Calculated properties

- TaAu$_3$Po$_4$ [P$\bar{4}$3m]: r2SCAN+rVV10 energy above hull 64 meV/atom, cohesive energy 3.68 eV/atom, density 10.62 g/cm³, formation energy with spin-orbit coupling 0.081 eV/atom
- ZnC$_2$O$_4$·4H$_2$O [P3$_1$21]: r2SCAN+rVV10 energy above hull 41 meV/atom, cohesive energy 4.25 eV/atom, density 2.11 g/cm³
- Ra$_2$Ce$_2$O$_5$ [Pbam]: r2SCAN+U energy above hull 44 meV/atom, density 7.32 g/cm³
- Sr$_2$Sn$_3$O$_8$ [C2/m]: r2SCAN energy above hull 20 meV/atom, cohesive energy 5.10 eV/atom, density 5.64 g/cm³, formation energy with spin-orbit coupling -2.316 eV/atom
- CaMg$_2$MnSe$_4$ [I4/mmm]: r2SCAN energy above hull 56 meV/atom, cohesive energy 3.85 eV/atom, density 4.36 g/cm³
- YInI4 [C2/m]: r2SCAN+rVV10 energy above hull 45 meV/atom, cohesive energy 3.35 eV/atom, density 4.64 g/cm³, formation energy with spin-orbit coupling -1.193 eV/atom
- MgFeGaO4 [Imma]: r2SCAN+U energy above hull 38 meV/atom, density 4.78 g/cm³
- CsZnMnCl$_5$ [C2/c]: r2SCAN+U+rVV10 energy above hull 43 meV/atom, density 3.21 g/cm³
- In$_6$SnTe$_{10}$ [C2]: r2SCAN+rVV10 energy above hull 0.0 meV/atom, cohesive energy 3.01 eV/atom, density 5.66 g/cm³, formation energy with spin-orbit coupling -0.397 eV/atom
- Sr$_3$Cu$_3$(PO$_4$)$_4$ [P2$_1$/c]: r2SCAN+U energy above hull 0.0 meV/atom, density 4.03 g/cm³
- K$_2$LiBiCl$_6$ [P2$_1$/c]: r2SCAN+rVV10 energy above hull 25 meV/atom, cohesive energy 3.26 eV/atom, density 3.18 g/cm³, formation energy with spin-orbit coupling -1.823 eV/atom
- Ra$_4$VN$_4$ [P$\bar{1}$]: r2SCAN+rVV10 energy above hull 36 meV/atom, cohesive energy 4.34 eV/atom, density 7.70 g/cm³, formation energy with spin-orbit coupling -0.924 eV/atom